Simulation summary

[r²SCAN] Hf5 N6 Rb1 (P63/mmc): net moment = 0.00 μB/atom
[LDA] Eu1 Pd2 Si2 (I4/mmm) (remark: in its own antiferromagnetic order): net moment = 0.00 μB/atom
[GGA-PBEsol] Mn5 Ni3 Pd1 Pt1 (Amm2): net moment = 2.16 μB/atom
[HSE06+D3] Bi2 Po1 Se2 (R-3m): net moment = 0.00 μB/atom
[r²SCAN] Al2 Zn1 (P-3m1): net moment = 0.00 μB/atom
[r2SCAN+rVV10] UBi2 (uranium dibismuthide) (P4/nmm): net moment = 0.00 μB/atom
[r²SCAN] B3 Cr2 La2 (R-3m): net moment = 0.00 μB/atom
[r²SCAN] N3 Pb2 Y4 (P-3m1) (remark: the magnetic order is undecided): net moment = 0.08 μB/atom
[r²SCAN] Cu6 Ge1 S8 W1 (F-43m): net moment = 0.00 μB/atom
[HSE] H2 Mo1 Sr2 (Fmmm): net moment = 0.92 μB/atom
[r²SCAN] Sr2GdIrO6 (C2/m): net moment = 0.50 μB/atom
[r²SCAN] Pd2 Pt8 V1 (C2/m): net moment = 0.00 μB/atom
[r²SCAN] Ca1 N2 O2 Y3 (P4/mmm): net moment = 0.00 μB/atom
[r²SCAN] Ba4 Mo3 O15 Se1 (P1): net moment = 0.00 μB/atom
[BEEF-vdW] Gd2O3 (P63/mmc): net moment = 2.80 μB/atom
[r²SCAN] As1 Ca1 Cu1 (P63/mmc): net moment = 0.00 μB/atom